Simulation summary

Ag2 Be1 Br4 [I-42m, No. 121]
functional: r²SCAN+rVV10 shifted to the HSE06 gap
threshold energy for direct absorption of 1 per micrometer: 3.76 eV
computed absorption edge offset above E_g: 0.04 eV
threshold energy for direct absorption of 10 per micrometer: 5.20 eV
α at 589 nm (direct transitions only): 0.00 per μm
ideal solar cell efficiency for a 0.5 μm thick absorber with direct absorption only: 0.4 %

double antiperovskite Na6OSI2
functional: r2SCAN
convex hull distance ΔE_hull: 25 meV/atom
atomization energy per atom: 2.85 eV atom⁻¹
crystal density: 3.00 g/cc
formation energy per atom including spin-orbit coupling: -1.371 eV atom⁻¹

F4 Mg1 Mn1 [Cmmm, No. 65]
functional: r²SCAN+U
electric field gradient (EFG) V_zz at magnesium nuclei: 1.15 ×10²¹ V/m²
quadrupole asymmetry parameter for magnesium: 0.20
magnitude of the Mg quadrupole coupling constant: 5.55 MHz
highest pure quadrupole resonance frequency of magnesium: 1.65 MHz
electric field gradient (EFG) V_zz at manganese nuclei: 1.02 ×10²¹ V/m²
quadrupole asymmetry parameter for manganese: 0.39

Nb2 Pd1 Ta1 [Cmmm, No. 65]
functional: r2SCAN
number of electrons in occupied 5d states per Ta atom: 4.0
normalized first moment of the occupied Ta 5d projected density of states about E_F: -1.74 eV
number of electrons in occupied 4d states per Nb atom: 4.2
normalized first moment of the occupied Nb 4d projected density of states about E_F: -1.92 eV
number of electrons in occupied 4d states per Pd atom: 9.2
normalized first moment of the occupied Pd 4d projected density of states about E_F: -3.44 eV